* BaMg6Bi4 [I4/mmm]: r2SCAN+rVV10 bare Drude plasma energy 2.85 eV, lowest bare plasma energy over all polarisations 2.63 eV, ħω of the lowest plasmon 11.19 eV, opaque-surface solar absorptance α_sol 55 %, visible transmittance T_vis at a film thickness of 10 nm 31 %, spectral extent of optical hyperbolicity 0.00 eV
* tetragonal Ga₂Ru₂YC [P4/mmm, #123]: r²SCAN bare Drude plasma energy 4.07 eV, lowest bare plasma energy over all polarisations 3.98 eV, ħω of the lowest plasmon 15.54 eV, plasmonic figure of merit −ε′/ε″ at 633 nm 0.11, opaque-surface solar absorptance α_sol 45 %, visible transmittance T_vis at a film thickness of 10 nm 33 %
* tetragonal HfMg₂Sc₂ [I4/mmm, #139]: r²SCAN bare Drude plasma energy 3.19 eV, lowest bare plasma energy over all polarisations 1.74 eV, ħω of the lowest plasmon 13.23 eV, plasmonic figure of merit −ε′/ε″ at 633 nm 0.35, opaque-surface solar absorptance α_sol 37 %, visible transmittance T_vis at a film thickness of 10 nm 24 %
* hexagonal ZnTi₆Sb₂ [P-62m, #189]: r²SCAN bare Drude plasma energy 2.30 eV, lowest bare plasma energy over all polarisations 1.37 eV, ħω of the lowest plasmon 16.97 eV, plasmonic figure of merit −ε′/ε″ at 633 nm 0.08, opaque-surface solar absorptance α_sol 45 %, visible transmittance T_vis at a film thickness of 10 nm 26 %